According to GGA-PBE, Pt4CsGe4 (I4/m, tetragonal) has a cell volume of 381.8 Å³, a number of atoms in the cell of 18 and a volume per atom of 21.21 Å³.
According to vdW-DF-cx, NiZrTi2 (P4/mmm, tetragonal) has a conventional cell volume of 64.51 Å³, a number of atoms in the cell of 4 and a volume per atom of 16.13 Å³.